Q: What does DFT (r2SCAN) give for orthorhombic Pd4SiP (Pnma, No. 62)?
A: The ⟨V_Bader⟩(Pd) is 15.4 Å3, the ⟨V_Bader⟩(Si) is 10.2 Å3 and the ⟨V_Bader⟩(P) is 14.2 Å3.

Q: What does DFT (r2SCAN) give for trigonal Ba2H3I (P-3m1, No. 164)?
A: The ⟨V_Bader⟩(Ba) is 27.2 Å3, the ⟨V_Bader⟩(H) is 12.8 Å3 and the ⟨V_Bader⟩(I) is 49.7 Å3.

Q: What does DFT (r2SCAN) give for rhombohedral PdPt4Se8 (R-3m, No. 166)?
A: The ⟨V_Bader⟩(Pd) is 18.6 Å3, the ⟨V_Bader⟩(Pt) is 17.9 Å3 and the ⟨V_Bader⟩(Se) is 25.3 Å3.

Task: estimate the DFT (r2SCAN) result for monoclinic La3RuGe (Pm, No. 6).
Answer: ⟨V_Bader⟩(La) 25.7 Å3, ⟨V_Bader⟩(Ru) 27.9 Å3 and ⟨V_Bader⟩(Ge) 37.1 Å3

Task: estimate the r²SCAN+U result for monoclinic LiMoO2 (C2/m, No. 12).
Answer: ⟨V_Bader⟩(Li) 3.1 Å3, ⟨V_Bader⟩(Mo) 11.8 Å3 and ⟨V_Bader⟩(O) 12.8 Å3

Task: estimate the DFT (r2SCAN) result for triclinic Rb8Au2HgO (P-1, No. 2).
Answer: ⟨V_Bader⟩(Rb) 42.1 Å3, ⟨V_Bader⟩(Au) 56.9 Å3, ⟨V_Bader⟩(Hg) 86.8 Å3 and ⟨V_Bader⟩(O) 22.7 Å3

Q: What does DFT (r2SCAN) give for tetragonal Ca3SnS4 (P4/mmm, No. 123)?
A: The ⟨V_Bader⟩(Ca) is 13.5 Å3, the ⟨V_Bader⟩(Sn) is 21.8 Å3 and the ⟨V_Bader⟩(S) is 31.6 Å3.

Q: What does DFT (r2SCAN) give for tetragonal Ba2MgPd4In3 (P-4m2, No. 115)?
A: The ⟨V_Bader⟩(Ba) is 27.2 Å3, the ⟨V_Bader⟩(Mg) is 8.8 Å3, the ⟨V_Bader⟩(Pd) is 28.1 Å3 and the ⟨V_Bader⟩(In) is 23.3 Å3.

Task: estimate the DFT (r2SCAN) result for tetragonal Ti4NiZn (P4/mmm, No. 123).
Answer: ⟨V_Bader⟩(Ni) 18.0 Å3 and ⟨V_Bader⟩(Zn) 19.2 Å3

Q: What does DFT (r2SCAN) give for monoclinic Sr2Au6InGa (C2/m, No. 12)?
A: The ⟨V_Bader⟩(Sr) is 20.2 Å3, the ⟨V_Bader⟩(Au) is 27.3 Å3, the ⟨V_Bader⟩(In) is 21.5 Å3 and the ⟨V_Bader⟩(Ga) is 15.6 Å3.

Q: What does DFT (r2SCAN) give for hexagonal SrMgPt (P-62m, No. 189)?
A: The ⟨V_Bader⟩(Sr) is 19.1 Å3, the ⟨V_Bader⟩(Mg) is 9.1 Å3 and the ⟨V_Bader⟩(Pt) is 43.7 Å3.

Q: What does DFT (r2SCAN) give for Rh2NiSi (Fm-3m)?
A: The ⟨V_Bader⟩(Rh) is 14.9 Å3, the ⟨V_Bader⟩(Ni) is 9.6 Å3 and the ⟨V_Bader⟩(Si) is 10.3 Å3.